1. Be₂YN₂Cl in P6̄m2, No. 187: DFT-PBE cell volume (Z = 1) 71.26 Å³, volume per atom 11.88 Å³
2. TiNbRu₂Co₂ in Imm2, No. 44: MACE-MPA-0 (machine-learned potential) cell volume (Z = 2) 168.5 Å³, volume per atom 14.04 Å³
3. BeZn₂S₂Se in Imm2, No. 44: DFT-r2SCAN cell volume (Z = 2) 224.3 Å³, volume per atom 18.69 Å³
4. AgCoO₂ in R3̄m, No. 166: DFT-PBEsol cell volume (hexagonal axes, Z = 3) 124.3 Å³
5. CeTcSi2 in Cmcm: DFT-PBE cell volume 297.3 Å³, number of atoms in the cell 16
6. HoRhSi₃ in I4mm, No. 107: DFT-r2SCAN cell volume (Z = 2) 166.8 Å³
7. YMn₂H₆ in F4̄3m, No. 216: DFT-r2SCAN cell volume 293.8 Å³, number of atoms in the cell 36
8. Au₂SnSb in R3m, No. 160: DFT-PBEsol cell volume (hexagonal axes) 276.9 Å³, number of formula units Z 3
9. 3R-MoSe₂: r2SCAN+rVV10 cell volume (hexagonal axes, Z = 3) 185.8 Å³
10. Mg3V9O16 in P-4m2: DFT-r2SCAN cell volume 296.5 Å³, number of formula units Z 1
11. Ag₂Al₃ in I4/mmm, No. 139: DFT-PBEsol cell volume (Z = 2) 165.8 Å³
12. W8CdZn in C2/m: DFT-r2SCAN cell volume 649.2 Å³, number of formula units Z 4
13. MgTlSbCl₆ in P312, No. 149: DFT-r2SCAN cell volume 275.5 Å³, number of atoms in the cell 9, volume per atom 30.61 Å³
14. Ba₂₈In₂₄OSe₁₉ in Cm, No. 8: r2SCAN+rVV10 cell volume 4863 Å³, number of formula units Z 2, volume per atom 33.77 Å³
15. KIBr in C2/m, No. 12: WC cell volume (12 atoms) 535.5 Å³
16. PtSi₂ in Fm3̄m, No. 225: optB86b-vdW cell volume 195.2 Å³, number of formula units Z 4
17. CaNi₂As₂ in I4/mmm, No. 139: MACE-MPA-0 (machine-learned potential) cell volume (10 atoms) 166.0 Å³
18. SnO₂ in P6₂22, No. 180: SevenNet-l3i5 (machine-learned potential) cell volume (9 atoms) 212.5 Å³, volume per atom 23.61 Å³
19. Cu₂Pt in R32, No. 155: MACE-MPA-0 (machine-learned potential) cell volume (hexagonal axes) 241.3 Å³, number of atoms in the cell 18, volume per atom 13.40 Å³
20. MgNbCo2 in Fm-3m: LAK cell volume (Z = 4) 232.7 Å³
21. Rb₂PbCd₂Se₄ in C2/m, No. 12: MACE-MPA-0 (machine-learned potential) cell volume 591.5 Å³, number of formula units Z 2
22. Sc₅C₂ in I4₁/a, No. 88: DFT-r2SCAN cell volume 2097 Å³, number of atoms in the cell 112
23. CoNi2Ag3Al6 in Pm: DFT-r2SCAN cell volume 165.9 Å³, number of atoms in the cell 12
24. ScBr₂O₄(ClO₂) in C2, No. 5: DFT-r2SCAN cell volume (20 atoms) 360.0 Å³